Formula	Space group	System	Functional	V<sub>RPBE</sub> [Å3/atom]	E<sub>form</sub> (GGA-RPBE) [eV/atom]	Largest magnetic moment on any atom in GGA-RPBE [μB]
orthorhombic TiCo<sub>5</sub>	Cmmm	compare: mixture	RPBE	11.81	-0.138	1.56